Simulation summary

Ti2Ta5Hf in I4/mmm / PBEsol+DMFT / γ: 34.800 mJ/(mol K²)
barium vanadium sulfide (BaVS3) in Cmc21, (110) facet, 5.7 Å slab / PBEsol+DMFT / γ: 38.615 mJ/(mol K²)
SrCaNb2O6 in Pmn21, uniaxial strain ∥ [010]: +2.25%, transverse dimensions constant / PBEsol+DMFT / γ: 12.53 mJ/(mol K²)
NiCuIn in F-43m, in the NiAuIn lattice / PBEsol+DMFT / γ: 4.875 mJ/(mol K²)